Fe15Mn (space group Pm-3m, cubic) by DFT (r2SCAN) => unit cell volume (Z = 1) 188.3 Å³
In5GaS8 (space group I-4) by MACE-MPA-0 (machine-learned potential) => unit cell volume 691.4 Å³, number of formula units Z 2
Al2ZnCu4Mn (space group P4/mmm, tetragonal) by DFT (PBEsol) => unit cell volume (8 atoms) 100.3 Å³
Zn5BeS3Te3 (space group P3m1, trigonal) by vdW-DF3-opt1 => unit cell volume 272.2 Å³, number of atoms in the cell 12
Ag3Cr(NH3)6(CN)6·2H2O (space group P-1, triclinic) by r2SCAN+rVV10 => unit cell volume 463.2 Å³, number of formula units Z 1, volume per atom 10.07 Å³
Sn2GeSi5 (space group R3m, rhombohedral) by DFT (r2SCAN) => unit cell volume (hexagonal axes) 572.0 Å³, number of formula units Z 3
Pd4Mn3Mg (space group Fmmm, orthorhombic) by DFT (r2SCAN) => unit cell volume 479.4 Å³, number of atoms in the cell 32
SnSi4C5 (space group P3m1, trigonal) by DFT (PBE) => unit cell volume 116.6 Å³, number of formula units Z 1
Nb4TeSe3S4 (space group Pm, monoclinic) by rVV10 => unit cell volume 263.2 Å³, number of atoms in the cell 12, volume per atom 21.94 Å³
Pt2Co6Si (space group Cmcm, orthorhombic) by DFT (r2SCAN) => unit cell volume (Z = 4) 430.9 Å³
Ba(CN)2 (space group Pnma) by DFT (r2SCAN) => unit cell volume (20 atoms) 380.2 Å³, volume per atom 19.01 Å³
Co2CrTiSi2 (space group Pmn2_1, orthorhombic) by DFT (PBEsol) => unit cell volume (12 atoms) 143.8 Å³, volume per atom 11.98 Å³
RhCu2BaF8 (space group C2/m, monoclinic) by r2SCAN+U => unit cell volume (24 atoms) 344.2 Å³
NpAu2Sn2 (space group I4/mmm) by DFT (LDA) (remark: not the ground state) => unit cell volume 222.8 Å³, number of atoms in the cell 10, volume per atom 22.28 Å³
Zn4MgSe5 (space group R3m, rhombohedral) by rev-vdW-DF2 => unit cell volume (hexagonal axes) 725.8 Å³, number of formula units Z 3
O3-type sodium chromium disulfide by DFT (PBE) => unit cell volume (hexagonal axes, Z = 3) 215.8 Å³
AgPd7 (space group Fm-3m, cubic) by DFT (r2SCAN) => unit cell volume (Z = 4) 485.4 Å³, volume per atom 15.17 Å³
stannite HgCu2GeS4 by GAM => unit cell volume (Z = 2) 343.0 Å³
Ga6Sr5O14 (space group P2_1/c, monoclinic) by DFT (r2SCAN) => unit cell volume 727.0 Å³, number of atoms in the cell 50, volume per atom 14.54 Å³
Sb2Te3 (space group R-3m) by PBE+D3 => unit cell volume (hexagonal axes, Z = 3) 495.0 Å³, volume per atom 33.00 Å³
Y2La4O9 (space group C2/m, monoclinic) by DFT (PBE) => unit cell volume (Z = 2) 472.6 Å³
silicon diphosphide (space group P-3m1, trigonal) by DFT (r2SCAN) => unit cell volume (3 atoms) 45.36 Å³
HgCu2GeTeS3 (space group Cm, monoclinic) by DFT (r2SCAN) => unit cell volume (16 atoms) 350.7 Å³
V8W (space group I4/mmm) by PET-OMAD-S (machine-learned potential) => unit cell volume 238.7 Å³, number of atoms in the cell 18, volume per atom 13.26 Å³
Nb4Se3S5 (space group Cm, monoclinic) by HSE06+D3(BJ) => unit cell volume 447.4 Å³, number of formula units Z 2, volume per atom 18.64 Å³
Sn2OF2 (space group C2/m, monoclinic) by r2SCAN+rVV10 => unit cell volume 359.8 Å³, number of atoms in the cell 20
Nb2TiO4 (space group Cm, monoclinic) by r2SCAN+U => unit cell volume 1343 Å³, number of formula units Z 16
zirconium dioxide (space group Pbcn, orthorhombic) by hybrid DFT (HSE06) => unit cell volume (Z = 4) 148.6 Å³
ZnNb (space group P4/mmm, tetragonal) by DFT (PBEsol) => unit cell volume (2 atoms) 31.03 Å³
Bi2CaO4 (space group R-3m, rhombohedral) by rVV10 => unit cell volume (hexagonal axes, Z = 3) 395.9 Å³
ZrGeSi4N8 (space group Pm, monoclinic) by DFT (PBE) => unit cell volume (14 atoms) 168.3 Å³, volume per atom 12.02 Å³
Cu4ZrLi (space group F-43m, cubic) by PET-MAD-S 1.6 (machine-learned potential) => unit cell volume (Z = 4) 328.7 Å³, volume per atom 13.70 Å³